Ba2YInSe5 (Cmc2_1) was studied in r2SCAN+rVV10, where its C_V,m at 50 K equals 100.8 J/(mol K), its C_V,m at 100 K equals 172.8 J/(mol K), its C_V,m at 200 K equals 208.8 J/(mol K), its C_V,m at 298 K equals 216.9 J/(mol K), its C_V,m at 600 K equals 222.3 J/(mol K) and its C_V,m at 1000 K equals 224.1 J/(mol K).

Within r2SCAN, YAlCO (P6_3mc) is found to have a C_V,m at 50 K of 7.6 J/(mol K), a C_V,m at 100 K of 25.2 J/(mol K), a C_V,m at 200 K of 57.2 J/(mol K), a C_V,m at 298 K of 74.4 J/(mol K), a C_V,m at 600 K of 92.0 J/(mol K) and a C_V,m at 1000 K of 96.8 J/(mol K).

Within r2SCAN+U, BaMo3(BO3)4 (C2) is found to have a C_V,m at 50 K of 46 J/(mol K), a C_V,m at 100 K of 130 J/(mol K), a C_V,m at 200 K of 246 J/(mol K), a C_V,m at 298 K of 318 J/(mol K), a C_V,m at 600 K of 424 J/(mol K) and a C_V,m at 1000 K of 468 J/(mol K).

Hf6Pd7Al16 (Fm-3m) was studied in r2SCAN, where its C_V,m at 50 K equals 154 J/(mol K), its C_V,m at 100 K equals 371 J/(mol K), its C_V,m at 200 K equals 583 J/(mol K), its C_V,m at 298 K equals 652 J/(mol K), its C_V,m at 600 K equals 705 J/(mol K) and its C_V,m at 1000 K equals 716 J/(mol K).

Within r2SCAN, strontium disulfide (SrS2) (I4/mcm) is found to have a C_V,m at 50 K of 20.4 J/(mol K), a C_V,m at 100 K of 45.6 J/(mol K), a C_V,m at 200 K of 63.3 J/(mol K), a C_V,m at 298 K of 68.7 J/(mol K), a C_V,m at 600 K of 73.2 J/(mol K) and a C_V,m at 1000 K of 74.1 J/(mol K).

Sr3CoN3 (P6_3/m) was studied in r2SCAN, where its C_V,m at 50 K equals 35.7 J/(mol K), its C_V,m at 100 K equals 81.9 J/(mol K), its C_V,m at 200 K equals 128.8 J/(mol K), its C_V,m at 298 K equals 149.1 J/(mol K), its C_V,m at 600 K equals 167.3 J/(mol K) and its C_V,m at 1000 K equals 171.5 J/(mol K).

Co3Sb4O6F6 (R3) was studied in r2SCAN+U, where its C_V,m at 50 K equals 93 J/(mol K), its C_V,m at 100 K equals 213 J/(mol K), its C_V,m at 200 K equals 340 J/(mol K), its C_V,m at 298 K equals 397 J/(mol K), its C_V,m at 600 K equals 450 J/(mol K) and its C_V,m at 1000 K equals 466 J/(mol K).

Within r2SCAN+U, BiCr3(BO3)4 (R32) is found to have a C_V,m at 50 K of 32 J/(mol K), a C_V,m at 100 K of 104 J/(mol K), a C_V,m at 200 K of 228 J/(mol K), a C_V,m at 298 K of 308 J/(mol K), a C_V,m at 600 K of 420 J/(mol K) and a C_V,m at 1000 K of 466 J/(mol K).

Y2SiO5 (Pnma) was studied in r2SCAN, where its C_V,m at 50 K equals 16.8 J/(mol K), its C_V,m at 100 K equals 54.4 J/(mol K), its C_V,m at 200 K equals 112.0 J/(mol K), its C_V,m at 298 K equals 144.8 J/(mol K), its C_V,m at 600 K equals 181.6 J/(mol K) and its C_V,m at 1000 K equals 192.8 J/(mol K).

Within r2SCAN, PbTi3O7 (P2_1/m) is found to have a C_V,m at 50 K of 33 J/(mol K), a C_V,m at 100 K of 85 J/(mol K), a C_V,m at 200 K of 167 J/(mol K), a C_V,m at 298 K of 210 J/(mol K), a C_V,m at 600 K of 254 J/(mol K) and a C_V,m at 1000 K of 267 J/(mol K).

Within r2SCAN+rVV10, In3ZrF7 (P1) is found to have a C_V,m at 50 K of 104 J/(mol K), a C_V,m at 100 K of 170 J/(mol K), a C_V,m at 200 K of 227 J/(mol K), a C_V,m at 298 K of 249 J/(mol K), a C_V,m at 600 K of 267 J/(mol K) and a C_V,m at 1000 K of 272 J/(mol K).

SrCa5Te6 (C2/m) was studied in r2SCAN+rVV10, where its C_V,m at 50 K equals 131 J/(mol K), its C_V,m at 100 K equals 230 J/(mol K), its C_V,m at 200 K equals 278 J/(mol K), its C_V,m at 298 K equals 289 J/(mol K), its C_V,m at 600 K equals 296 J/(mol K) and its C_V,m at 1000 K equals 299 J/(mol K).

rhombohedral lanthanum chromite (LaCrO3) was studied in r2SCAN+U, where its C_V,m at 50 K equals 15.5 J/(mol K), its C_V,m at 100 K equals 41.0 J/(mol K), its C_V,m at 200 K equals 78.5 J/(mol K), its C_V,m at 298 K equals 97.5 J/(mol K), its C_V,m at 600 K equals 116.5 J/(mol K) and its C_V,m at 1000 K equals 121.5 J/(mol K). As measured, LaCrO3 (Pnma) has a heat capacity of 110.53 J/(mol K) (300 K).

Within r2SCAN, Sc3Al5O12 (Ia-3d) is found to have a C_V,m at 50 K of 20 J/(mol K), a C_V,m at 100 K of 96 J/(mol K), a C_V,m at 200 K of 248 J/(mol K), a C_V,m at 298 K of 340 J/(mol K), a C_V,m at 600 K of 446 J/(mol K) and a C_V,m at 1000 K of 478 J/(mol K).

Within r2SCAN, CrSb2 (Pnnm) is found to have a C_V,m at 50 K of 26.7 J/(mol K), a C_V,m at 100 K of 51.9 J/(mol K), a C_V,m at 200 K of 67.2 J/(mol K), a C_V,m at 298 K of 71.4 J/(mol K), a C_V,m at 600 K of 73.8 J/(mol K) and a C_V,m at 1000 K of 74.4 J/(mol K). In the lab, it shows a heat capacity of 19.7 cal/(mol K) (298 K).

rock-salt InP (Fm-3m) was studied in r2SCAN, where its C_V,m at 50 K equals 18.6 J/(mol K), its C_V,m at 100 K equals 35.0 J/(mol K), its C_V,m at 200 K equals 45.0 J/(mol K), its C_V,m at 298 K equals 47.6 J/(mol K), its C_V,m at 600 K equals 49.2 J/(mol K) and its C_V,m at 1000 K equals 49.6 J/(mol K). Experimentally, InP (cubic, F-43m) has a heat capacity of 45.44 J/(mol K).